Calculated properties

formula, space group, theory, result
VPbN2, "R-3m, No. 166", PET-OMat-S (machine-learned potential), unit-cell volume (hexagonal axes) 156.2 Å³; number of formula units Z 3; volume per atom 13.01 Å³
Mg2GeSiN4, "Pc, No. 7", r²SCAN+rVV10, unit-cell volume 177.6 Å³; number of formula units Z 2
MnCu3Li4O8, "R-3m, No. 166", r²SCAN+U, "unit-cell volume (hexagonal axes, Z = 3) 414.2 Å³"
Ti2Al3, "R-3m, No. 166", DFT-PBE, "unit-cell volume (hexagonal axes, Z = 3) 254.0 Å³"
2H-WTe2, -, rVV10, unit-cell volume (Z = 2) 159.8 Å³; volume per atom 26.63 Å³
AgNiAu2, "F-43m, No. 216", PET-OMat-S (machine-learned potential), unit-cell volume 259.4 Å³; number of atoms in the cell 16; volume per atom 16.21 Å³
SnCdTl2Te4, "I-42m, No. 121", r²SCAN+rVV10, unit-cell volume (Z = 2) 522.6 Å³; volume per atom 32.66 Å³
Zn4HgS4Te, "Imm2, No. 44", DFT-r2SCAN, unit-cell volume 447.0 Å³; number of atoms in the cell 20
ZnLiTlS2, "I-4m2, No. 119", DFT-HSE06, unit-cell volume (Z = 2) 210.3 Å³
Li3SbS3, R3m, DFT-HSE06, unit-cell volume (hexagonal axes) 416.2 Å³; number of formula units Z 3
Nd3AsSe3, "P213, No. 198", r²SCAN+rVV10, unit-cell volume (28 atoms) 704.8 Å³
KAg2Sn2, I4/mmm, DFT-PBEsol, unit-cell volume (10 atoms) 261.1 Å³; volume per atom 26.11 Å³
SnHgNa2SSe3, "Cm, No. 8", DFT-r2SCAN, unit-cell volume (16 atoms) 436.6 Å³
Au3CsTe2, "P-3m1, No. 164", DFT-PBEsol, unit-cell volume (Z = 1) 196.8 Å³
Al3Cu, "Cmmm, No. 65", DFT (LDA), unit-cell volume (Z = 2) 113.6 Å³
NaYGe2O6, P4/mmm, PET-OMat-S (machine-learned potential), unit-cell volume (Z = 1) 107.3 Å³; volume per atom 10.73 Å³
RbK2B2Ta3O12, "Amm2, No. 38", DFT-PBEsol, unit-cell volume (Z = 2) 529.3 Å³
La2W4Pb3SiC2, I4mm, mBEEF, unit-cell volume (Z = 2) 462.0 Å³
NbZnF6, "P21/c, No. 14", r²SCAN+rVV10, unit-cell volume 357.4 Å³; number of atoms in the cell 32
Cu2SrGeSe4, "Ama2, No. 40", r²SCANh, unit-cell volume 763.5 Å³; number of formula units Z 4
GaIn2ScO6, "R3, No. 146", DFT-r2SCAN, unit-cell volume (hexagonal axes) 350.2 Å³; number of formula units Z 3
Ag4LiCl5, "I4/m, No. 87", SevenNet-l3i5 (machine-learned potential), unit-cell volume (Z = 2) 428.1 Å³
Sn6YCa, "Fm-3m, No. 225", DFT-r2SCAN, unit-cell volume (32 atoms) 838.7 Å³; volume per atom 26.21 Å³
HfAuCd2, F-43m, vdW-DF3-opt2, unit-cell volume 309.5 Å³; number of atoms in the cell 16